compound, space group, theory, result
trigonal ordered AuGaSe1.75Te0.25, P3m1, r2SCAN+D3(BJ), unit cell volume (16 atoms) 410.8 Å³
RuTe2, Pa-3, BEEF-vdW, conventional cell volume (Z = 4) 274.9 Å³
Rb4Zn9Sb14, C2/c, HSE, volume of the unit cell 3272 Å³; number of formula units Z 4; volume per atom 30.30 Å³
cubic ZrAuGa, F-43m, r2SCAN+D3(BJ)-ATM, unit cell volume (Z = 4) 243.8 Å³
monoclinic K2MnP2O7, P21/c, r2SCAN+U, conventional cell volume 649.4 Å³; number of formula units Z 4
orthorhombic ordered ScSb0.2As0.8, Immm, HSE, conventional cell volume 428.0 Å³; number of atoms in the cell 20; volume per atom 21.40 Å³
rhombohedral GaSF, R3m, rVV10, "unit-cell volume (hexagonal axes, 9 atoms) 174.8 Å³"
trigonal Ge3Si2C, P3m1, GFN1-xTB (tight binding), conventional cell volume 119.3 Å³; number of atoms in the cell 6
monoclinic Zn3BiI3, Pm, DFT-LDA, conventional cell volume (7 atoms) 228.5 Å³; volume per atom 32.64 Å³
tetragonal Ti2Pt2Ag, P4/mbm, r²SCAN, conventional cell volume (10 atoms) 164.7 Å³
hexagonal Li3As, P63/mmc, WC, cell volume V (Z = 2) 129.2 Å³; volume per atom 16.15 Å³
orthorhombic Ti5C4O, Immm, r²SCAN, volume of the conventional unit cell 201.2 Å³; number of formula units Z 2
tetragonal CaCo4As2, P42/mnm, r²SCAN, cell volume (Z = 2) 200.5 Å³
tetragonal CrMnAl2, P4mm, r2SCAN+rVV10, volume of the conventional unit cell 49.35 Å³; number of formula units Z 1
tetragonal YSi2TaO8, I-4m2, MACE-MPA-0 (machine-learned potential), unit-cell volume (Z = 2) 274.1 Å³; volume per atom 11.42 Å³
hexagonal Mg2Mo3O8, P63mc, r2SCAN+U, conventional cell volume (26 atoms) 285.2 Å³